Simulation summary

We ran r2SCAN on PdAu4Ag3 (I4/mmm) and found that its conventional cell volume is 272.6 Å³ and its number of formula units Z is 2.
When MgCd3Te4 (P3m1) is calculated with MACE-MPA-0 (machine-learned potential), the cell volume (8 atoms) is 290.8 Å³.
We ran MACE-MPA-0 (machine-learned potential) on HfSc3Zn8 (P3m1) and found that its unit-cell volume (Z = 1) is 200.0 Å³.
We ran r2SCAN on Ta2AuBe2 (Cmmm) and found that its volume of the unit cell is 136.6 Å³, its number of atoms in the cell is 10 and its volume per atom is 13.66 Å³.
When Cr4IrRh3 (I4/mmm) is calculated with HSE06, the unit cell volume is 199.4 Å³ and the number of formula units Z is 2.
When Na2HgS2 (I4/mmm) is calculated with r2SCAN, the volume of the conventional unit cell is 257.6 Å³ and the number of atoms in the cell is 10.
When ZnSiTe3 (C2/m) is calculated with vdW-DF3-opt2, the unit cell volume is 636.4 Å³ and the number of atoms in the cell is 20.
We ran rev-vdW-DF2 on Zr2S3OI4 (P1) and found that its volume of the conventional unit cell is 293.5 Å³ and its number of formula units Z is 1.
When Si2CGe (P3m1) is calculated with PBEsol, the conventional cell volume (4 atoms) is 60.37 Å³ and the volume per atom is 15.09 Å³.
We ran r2SCAN+rVV10 on Li5V3O8 (F222) and found that its volume of the unit cell (64 atoms) is 530.6 Å³ and its volume per atom is 8.290 Å³.
We ran PBEsol on InGe (P6_3/mmc) and found that its volume of the unit cell (4 atoms) is 94.25 Å³.
When ZnLi3 (I4/mmm) is calculated with r2SCAN, the unit-cell volume (8 atoms) is 130.9 Å³.